{"formula": "I6 Li1 Na1 Pa1", "sg": "#163", "xc": "r2SCAN+rVV10", "net magnetization [μB per atom]": 0.00}
{"formula": "C₁₆H₂₀CoMo₆N₆O₂₂", "sg": "#2", "xc": "r2SCAN+rVV10", "net magnetization [μB per atom]": 0.04}
{"formula": "Sn5GeSi4", "sg": "Imm2", "xc": "AM05", "remark": "doubtful: the gap is so narrow that the bands may be inverted", "direction-averaged hole mass mh (harmonic mean) [m_e]": 0.056}
{"formula": "MgBe4SSe4", "sg": "R3m", "xc": "PET-OMAD-S (machine-learned potential)", "average volume per atom [Å3/atom]": 17.9}
{"formula": "Ba2 Cu1 Zn1", "sg": "#194", "case": "(101̄0)-oriented surface, 11.5 Å slab", "xc": "DFT-PBEsol", "remark": "doubtful", "average DOS within approximately ±0.2 eV of the Fermi level [states/eV per atom]": 0.881}
{"formula": "vacancy-ordered double perovskite cesium tellurium iodide", "case": "point defect Iᵢ", "xc": "r2SCAN+rVV10 with HSE06 band edges", "trap level Et − Ev (+/0) [eV]": 1.18, "trap depth Ec − Et (+/0) [eV]": 0.60}
{"formula": "La3Se4", "sg": "I-43d", "case": "(211) surface, ending in half a plane of Se over Se and La", "xc": "r2SCAN+rVV10", "workfunction [eV]": 3.47}
{"formula": "VMo", "sg": "Pm-3m", "case": "1 + 1 superlattice", "xc": "PET-OMAD-S (machine-learned potential)", "formation enthalpy [eV/atom]": -0.13}